Computed values

| Crystal | Symmetry | System | Method | Remark | Surface energy [J/m2] |
|---|---|---|---|---|---|
| Co2Pt3Cu | No. 123 | (101) slab, 5.2 Å thick layer | AM05 | doubtful: it includes the strain energy of another functional's geometry | 2.44 |